Computed values

crystal & symmetry & method & result \\
\hline
nickel rhodium sulfide (NiRh$_{2}$S$_{4}$) & Fd$\bar{3}$m & r2SCAN & unit cell volume 910.0 Å³; number of formula units Z 8; volume per atom 16.25 Å³ \\
potassium nickel iron oxide (K$_{2}$NiFeO$_{4}$) & I$\bar{4}$ & r2SCAN & unit cell volume 243.2 Å³; number of atoms in the cell 16 \\
Al$_{3}$B$_{5}$As$_{8}$ & Pm & PET-MAD-S 1.6 (machine-learned potential) & unit cell volume (Z = 1) 281.1 Å³ \\
platinum hafnium telluride (PtHfTe) & P4/nmm & r2SCAN & unit cell volume 128.3 Å³; number of atoms in the cell 6 \\
calcium indium aluminum chloride (CaInAlCl$_{6}$) & P312 & r²SCAN+rVV10 & unit cell volume 254.7 Å³; number of atoms in the cell 9; volume per atom 28.30 Å³ \\
yttrium indium nitride (YIn$_{4}$N$_{5}$) & I$\bar{4}$m2 & PET-OMat-S (machine-learned potential) & unit cell volume 331.1 Å³; number of formula units Z 2; volume per atom 16.55 Å³ \\
strontium nickel sulfide (SrNiS$_{3}$) & P6$_{3}$/mmc & PBEsol & unit cell volume 192.2 Å³; number of formula units Z 2 \\
manganese zinc germanide (Mn$_{2}$ZnGe) & P4/mmm & r2SCAN & unit cell volume 56.24 Å³; number of formula units Z 1; volume per atom 14.06 Å³ \\
BaW4N5 & P4/mmm & r²SCAN+rVV10 & unit cell volume (10 atoms) 133.6 Å³ \\
ordered Mg$_{0.2}$Cd$_{0.8}$O & I$\bar{4}$ & LDA & unit cell volume (20 atoms) 298.1 Å³; volume per atom 14.91 Å³ \\
yttrium arsenide (Y$_{6}$As$_{5}$) & C2/m & r2SCAN & unit cell volume (Z = 2) 578.8 Å³ \\
tin molybdenum oxide (SnMo$_{5}$O$_{8}$) & P2$_{1}$/c & r2SCAN & unit cell volume (Z = 4) 656.9 Å³; volume per atom 11.73 Å³ \\